Computed values

- monoclinic Li3SbO4 (lithium orthoantimonate) in P2/c, #13, point defect Cl_O, Wyckoff site 4g, x = 0.26, y = 0.14, z = 0.02, growth conditions minimizing the defect's E_form: r2SCAN with HSE06 band edges formation energy in the +1 charge state with the Fermi level at the valence band maximum -1.21 eV, formation energy in the -1 charge state with the Fermi level at the valence band maximum 7.31 eV
- tetragonal ZnBr2 (zinc(II) bromide) in I4_1/acd, #142, point defect V_Zn, at the defect's most favorable μ limit: r2SCAN+rVV10 with HSE06 band edges formation energy in the +2 charge state with the Fermi level at the valence band maximum 3.13 eV, formation energy in the +1 charge state with the Fermi level at the valence band maximum 2.90 eV, formation energy in the 0 charge state with the Fermi level at the valence band maximum 3.73 eV, formation energy in the -1 charge state with the Fermi level at the valence band maximum 5.17 eV, formation energy in the -2 charge state with the Fermi level at the valence band maximum 7.04 eV
- Ag2InAlO4 in P-3m1, In on Ag's site, in equilibrium with the phases into which the crystal would decompose: r2SCAN with HSE06 band edges (remark: further charges may be stable) formation energy in the +2 charge state with the Fermi level at the valence band maximum 1.06 eV, formation energy in the +1 charge state with the Fermi level at the valence band maximum 2.01 eV, formation energy in the 0 charge state with the Fermi level at the valence band maximum 3.35 eV
- monoclinic Nd(IO3)3 (neodymium(III) iodate) in P2_1/c, #14, point defect Ca_Nd, at the chemical potentials of the host's decomposition phases: r2SCAN with HSE06 band edges formation energy in the -1 charge state with the Fermi level at the valence band maximum 2.73 eV
- cubic Cu6Se8SnW in F-43m, #216, point defect Sn_Cu, at the defect's most favorable μ limit: r2SCAN with HSE06 band edges (remark: further charges may be stable) formation energy in the +2 charge state with the Fermi level at the valence band maximum 0.88 eV, formation energy in the +1 charge state with the Fermi level at the valence band maximum 0.65 eV, formation energy in the 0 charge state with the Fermi level at the valence band maximum 1.69 eV
- tetragonal Al2Se2Te in I4_1md, #109, point defect V_Al, at the defect's most favorable μ limit: r2SCAN+rVV10 with HSE06 band edges formation energy in the -3 charge state with the Fermi level at the valence band maximum 6.75 eV
- Ag2CdSiSe4 in I-42m, Si vacancy, in the growth that favours it most: r2SCAN+rVV10 with HSE06 band edges formation energy in the +2 charge state with the Fermi level at the valence band maximum 1.49 eV, formation energy in the +1 charge state with the Fermi level at the valence band maximum 1.93 eV, formation energy in the -3 charge state with the Fermi level at the valence band maximum 5.55 eV
- tetragonal BeS4Zn3 in I-42m, #121, point defect H_i, at the defect's most favorable μ limit: r2SCAN with HSE06 band edges formation energy in the +1 charge state with the Fermi level at the valence band maximum 0.41 eV, formation energy in the 0 charge state with the Fermi level at the valence band maximum 3.12 eV, formation energy in the -1 charge state with the Fermi level at the valence band maximum 4.69 eV